| formula | symmetry | theory | remark | result |
|---|---|---|---|---|
| Be3Hg2S2Se3 | R3m | DFT-PBEsol | - | conventional cell volume (hexagonal axes) 601.0 Å³; number of formula units Z 3 |
| Al4GaN5 | I-4 | PBEsol+D3 | - | conventional cell volume 212.0 Å³; number of formula units Z 2 |
| AgYS2 | P2/m | DFT-PBEsol | - | conventional cell volume (Z = 2) 178.4 Å³ |
| Sn2CaSe3 | Immm | DFT-r2SCAN | - | conventional cell volume 326.4 Å³; number of formula units Z 2 |
| Rh2SiAs | Pmn21 | DFT-r2SCAN | - | conventional cell volume (8 atoms) 117.6 Å³; volume per atom 14.70 Å³ |
| SnBaSiSe4 | P21/m | r²SCAN+rVV10 | - | conventional cell volume 400.5 Å³; number of formula units Z 2 |
| YBC | Cmcm | rev-vdW-DF2 | - | conventional cell volume 153.7 Å³; number of atoms in the cell 12 |
| Al4Rh2Mn | R-3m | DFT-r2SCAN | - | conventional cell volume (hexagonal axes, Z = 3) 309.8 Å³ |
| TaFeO4 | P-421m | r²SCAN+rVV10 | - | conventional cell volume (12 atoms) 131.8 Å³ |
| Pb2SSe | R-3m | DFT (LDA) | - | conventional cell volume (hexagonal axes) 313.9 Å³; number of formula units Z 3 |
| MgP2 | Pna21 | DFT-r2SCAN | doubtful: two programs disagree under PBEsol | conventional cell volume 277.2 Å³; number of formula units Z 4 |
| IrTiW2O8 | Cmm2 | AM05 | - | conventional cell volume (24 atoms) 261.3 Å³ |
| Zn2CdGe3As6 | C2 | DFT-HSE06 | - | conventional cell volume 567.0 Å³; number of atoms in the cell 24 |
| Mn4LiO8 | Cm | r²SCAN+U | - | conventional cell volume (Z = 2) 281.6 Å³; volume per atom 10.83 Å³ |
| WTaCN | P-6m2 | DFT-PBEsol | - | conventional cell volume 84.24 Å³; number of atoms in the cell 8 |
| HgCd2MgTe4 | Pm | DFT-PBEsol | - | conventional cell volume 272.3 Å³; number of formula units Z 1 |
| InGa2Sb3 | P63mc | DFT-PBE | - | conventional cell volume (Z = 2) 386.1 Å³; volume per atom 32.18 Å³ |
| In3Al3B2N8 | P3m1 | DFT-PBE | - | conventional cell volume (16 atoms) 182.7 Å³ |
| KNd(NH2)4 | C2/c | DFT-r2SCAN | - | conventional cell volume (Z = 4) 653.0 Å³ |
| BaSrB3H12Cl | Cmcm | DFT-r2SCAN | - | conventional cell volume 936.0 Å³; number of atoms in the cell 72 |
| InAgAuSn | I-4m2 | HISS | - | conventional cell volume 167.1 Å³; number of formula units Z 2 |
| Ti6W3NiPd2 | Immm | DFT-PBEsol | - | conventional cell volume 356.1 Å³; number of formula units Z 2 |
| wurtzite InN | P63mc | PET-OMAD-S (machine-learned potential) | - | conventional cell volume (4 atoms) 62.13 Å³ |
| CsHgTlCl6 | P312 | DFT-HSE06 | - | conventional cell volume 321.9 Å³; number of formula units Z 1 |
| ZrSc2N3 | P-3m1 | DFT-r2SCAN | - | conventional cell volume (Z = 1) 69.56 Å³ |
| In2Au2TeSe3 | P1 | DFT-PBEsol | - | conventional cell volume 215.4 Å³; number of formula units Z 1 |
| Sc8Y | I4/mmm | DFT-PBEsol | - | conventional cell volume (Z = 2) 438.2 Å³; volume per atom 24.34 Å³ |
| MoTaN2 | P-6m2 | PET-OMat-S (machine-learned potential) | - | conventional cell volume (4 atoms) 42.24 Å³ |
| cubic PbCsBr3 | - | DFT-PBEsol | - | conventional cell volume (Z = 1) 203.0 Å³ |
| Cu2DySi2 | I4/mmm | DFT-r2SCAN | - | conventional cell volume (10 atoms) 154.8 Å³ |
| Rh5Ru4 | I4/mmm | DFT-r2SCAN | - | conventional cell volume 245.4 Å³; number of formula units Z 2 |
| Rh2NiCaC | P4/mmm | DFT-r2SCAN | - | conventional cell volume (5 atoms) 66.85 Å³; volume per atom 13.37 Å³ |